Calculations on K4VF6 (R-3c) with r2SCAN+U yield a mean V spin magnetic moment including the spin polarization it induces of 3 Bohr magnetons.
With r2SCAN+rVV10, we obtain for C$_{3}$H$_{6}$MnN$_{4}$O$_{4}$ (Pca2$_{1}$, no. 29) a mean Mn spin magnetic moment including the spin polarization it induces of 5 Bohr magnetons.
With r2SCAN meta-GGA, we obtain for GdZnSbO (P4/nmm, no. 129) a mean Gd spin magnetic moment including the spin polarization it induces of 7 Bohr magnetons.
With r2SCAN+U+rVV10, we obtain for RbMgMnBr$_{5}$ (C2/c, no. 15) a mean Mn spin magnetic moment including the spin polarization it induces of 5 Bohr magnetons.
Calculations on RbLiMnBr$_{4}$ (P2$_{1}$/m, no. 11) with r2SCAN+U+rVV10 yield a mean Mn spin magnetic moment including the spin polarization it induces of 5 Bohr magnetons.
With r2SCAN meta-GGA, we obtain for Ba$_{4}$CoI$_{2}$O$_{12}$ (R$\bar{3}$m, no. 166) a mean Co spin magnetic moment including the spin polarization it induces of 3 Bohr magnetons.
With r2SCAN+U, we obtain for EuPt2Si2 (I4/mmm) a mean Eu spin magnetic moment including the spin polarization it induces of 7.26 Bohr magnetons.
Calculations on MnTiVSe$_{2}$S$_{2}$ (Cm, no. 8) with r2SCAN meta-GGA yield a mean Mn spin magnetic moment including the spin polarization it induces of 4.76 Bohr magnetons and a mean V spin magnetic moment including the spin polarization it induces of 2.79 Bohr magnetons.